Computed values

At the DFT (LDA) level, SmAlO3 (Pnma) (remark: of the electrons alone, at long wavelengths) shows a refractive index of 2.10 and a birefringence of 0.0449.
At the DFT-r2SCAN level, tetragonal Y₅IrSe₄ (I4/mmm) shows a formation energy of -1.8 eV per atom.
According to DFT-r2SCAN, monoclinic LiBa₂OsN₄ (P2₁/m) has a magnetic moment of 0.0 μB per atom.
According to HSE12s, the (110) surface of HfPd2Au (P4/mmm) (4.8 Å film) has a calculated band gap of 0.0 eV.
At the G₀W₀@HSE06 with spin-orbit coupling level, hexagonal CdPo (P6₃mc) (start: HSE06) shows a margin of the class by G0W0 of 0.03 eV and an inversion energy by G0W0 (negative if inverted) of -0.60 eV.
At the revTPSS level, A15 V₃Ge (Pm-3n) shows a magnetic moment of 0.0 μB per atom.
According to RPBE against the same mixture relaxed again, monoclinic BaBi₂ (P2₁/m) (compare: mixture) has an energy in RPBE above the mixture of its competing phases of 1 meV per atom.
According to DFT-r2SCAN, Sc2PtSe (Cmcm) has a bulk modulus of 101 GPa.
At the r2SCAN+rVV10 level, monoclinic Tl₂HfI₂Br₄ (C2/m) shows an electron effective mass of 1.60 electron masses.
According to DFT-HSE06, rhombohedral AuBi₂As (R-3m) has a calculated band gap of 0.0 eV.
At the optB88-vdW level, rhombohedral BaSrAsI (R3m) shows a lowest optical phonon at the zone centre (negative if imaginary) of 57.55 cm⁻¹.
At the DFT-r2SCAN level, cubic Mn₃GeC (Pm-3m) shows a colour CIELAB (L*) of 77, a colour CIELAB (a*) of -2, a colour CIELAB (b*) of 3 and a colour CIELAB (C*) of 4.
According to r2SCAN + SOC, monoclinic Na₂HfTe₃ (C2/m) has a r2SCAN gap with the coupling of 0.95 eV.
At the DFT-r2SCAN level, hexagonal Mg₁₄GaSb (P-6m2) shows a mean Bader charge (Mg) of 0.96 e, a mean Bader charge (Ga) of -2.81 e and a mean Bader charge (Sb) of -2.76 e.
At the SevenNet-0 (machine-learned potential) level, rhombohedral MoSiC₂ (R3m) shows a volume of 12 Å³ per atom.
At the r2SCAN+rVV10 level, cubic AgCdSb (F-43m) shows a formation energy of 0.0 eV per atom.
At the DFT-PBEsol level, trigonal ScNaTe₂ (P-3m1) (remark: doubtful) shows a mean electronic relative permittivity of 10.05, a mean lattice thermal conductivity at 300 K of 2.889 W/(m K), a lattice thermal conductivity across the c axis at 300 K of 3.556 W/(m K), a mean lattice thermal conductivity at 300 K with a single isotope of each element of 2.939 W/(m K) and a long-wavelength refractive index (mean over directions) of 3.170.
At the DFT-r2SCAN level, tetragonal La₂Zn₅Al₃ (P-4m2) shows a calculated band gap of 0.0 eV.
At the DFT-r2SCAN level, cubic ordered Ga₀.₂₅Al₀.₇₅As (P-43m) shows a calculated band gap of 1.5 eV. Measurements on Ga0.25Al0.75As (alloy, F-43m) find a band gap of 2.0 eV (300 K, indirect, Schottky barrier photoresponse).
According to DFT-r2SCAN, YPd2O4 (I41/a) has an elastic constant (C16) of 30.5 GPa.
According to r2SCAN+rVV10, monoclinic K₂PaCl₄F₂ (C2/m) has a nearest neighbours (Pa–F) of 2.11 Å, a nearest neighbours (K–F) of 2.68 Å and a nearest neighbours (Pa–Cl) of 2.69 Å.
According to DFT-r2SCAN, Cu3HfSe4 (P-43m) has a bulk modulus of 33 GPa.
According to DFT-HSE06, the (11-20) surface of rhombohedral Sc₄PdZnGa₂ (R-3m) (7.0-Å-thick slab) has a work function of 4.0 eV.
At the r2SCAN+U shifted to the HSE06 gap level, BiCo3O8 (C2/m) shows a refractive index at 589 nm (at 20° from c) of 2.95, a refractive index at 589 nm (along b) of 3.00 and a refractive index at 589 nm (at 52° from a) of 3.01.